Computed values

Crystal, Theory, Remark, Result
Zr(10-10)/Fe2B(101), r2SCAN+rVV10, -, interface separation energy 4.28 J/m^2; shortest distance across the interface 2.40 Å; Φ(Zr) − Φ(Fe2B) -0.377 eV
Au(111)/Bi2Sn2O7(110), r2SCAN+rVV10, this method failed a lab check: work of separation, interface separation energy 0.620 J/m^2
TlSbTe2(01-12)/RbHoS2(10-14), r2SCAN+rVV10, -, interface separation energy 0.37 J/m^2; shortest distance across the interface 2.93 Å; dipole-induced potential shift at the interface 0.55 eV
"Au(100)/AlNbO4(001), coincidence cell 2", r2SCAN+rVV10, this method failed a lab check: work of separation, interface separation energy 0.615 J/m^2
TaC(100)/Mo(100), r2SCAN+rVV10, -, interface separation energy 5.76 J/m^2; shortest distance across the interface 2.08 Å; Φ(TaC) − Φ(Mo) -0.25 eV
Co(0001) on Ru-ended RuSi(111) (caesium chloride structure), r2SCAN+rVV10, this method failed its lab check, work of interfacial separation per unit area 3.58 J/m^2; work of adhesion (limited to the metal's work of cohesion) 3.58 J/m^2; contact angle 66 °
hexagonal CuAlO2(11-20)/cubic ZrO2(110), r2SCAN+rVV10, -, interface separation energy 1.87 J/m^2; shortest distance across the interface 1.80 Å; dipole-induced potential shift at the interface 0.891 eV
P-4m2 AlGaAs2(112) [zincblende (110)] on Pnma LaGaO3(100), r2SCAN+rVV10, -, interface separation energy 1.69 J/m^2; shortest distance across the interface 1.82 Å; dipole-induced potential shift at the interface 1.72 eV
NiAl(110) in contact with B-terminated HfB2(0001), r2SCAN+rVV10, -, work of interfacial separation per unit area 3.97 J/m^2; work of adhesion (limited to the metal's work of cohesion) 3.97 J/m^2; contact angle 10 °; interfacial distance 1.87 Å
Fe(110)/NbFeSb(110), r2SCAN+rVV10, this method failed a lab check: work of separation, interface separation energy 4.48 J/m^2
LaP(100)/GaSb(100), r2SCAN+rVV10, -, interface separation energy 1.00 J/m^2; shortest distance across the interface 2.39 Å; dipole-induced potential shift at the interface -0.97 eV
NaCl(100)/CuInSe2(110), r2SCAN+rVV10, -, interface separation energy 0.299 J/m^2; shortest distance across the interface 2.70 Å; dipole-induced potential shift at the interface -1.38 eV
cubic C(100)/monoclinic HfZrO4(001) [ferroelectric hafnia (100)], r2SCAN+rVV10, -, interface separation energy 2.91 J/m^2; shortest distance across the interface 1.43 Å; dipole-induced potential shift at the interface 1.44 eV
I4/m Ti5Se4(110) on P-3m1 Ti2O(01-11), r2SCAN+rVV10, -, interface separation energy 1.71 J/m^2; shortest distance across the interface 2.21 Å; Φ(Ti5Se4) − Φ(Ti2O) 0.02 eV
Fm-3m NaI(100) on I4/mmm SnF4(001), r2SCAN+rVV10, -, interface separation energy 0.16 J/m^2; shortest distance across the interface 2.38 Å; dipole-induced potential shift at the interface -0.98 eV
CuInSe2(101)/ScAl3C3(0001), r2SCAN+rVV10, -, interface separation energy 1.69 J/m^2; shortest distance across the interface 2.06 Å; dipole-induced potential shift at the interface 2.32 eV
PtSe2(0001)/Pt(111), r2SCAN+rVV10, -, interface separation energy 1.52 J/m^2; shortest distance across the interface 2.38 Å; Φ(PtSe2) − Φ(Pt) -0.915 eV
Ru(0001) in contact with Al-terminated V2AlC(0001), r2SCAN+rVV10, this method failed its lab check, work of interfacial separation per unit area 4.84 J/m^2; work of adhesion (limited to the metal's work of cohesion) 4.84 J/m^2; contact angle 61 °
Nb(110)/CsCl(110), r2SCAN+rVV10, this method failed a lab check: work of separation, interface separation energy 0.557 J/m^2
Cr(110) in contact with MgO(001), r2SCAN+rVV10, this method failed a lab check: a work of adhesion's change between two substrates, work of interfacial separation per unit area 0.90 J/m^2; work of adhesion (limited to the metal's work of cohesion) 0.90 J/m^2; contact angle 136 °
Hf5Ge3(10-10)/YNiSb(110), r2SCAN+rVV10, this method failed a lab check: work of separation, interface separation energy 2.90 J/m^2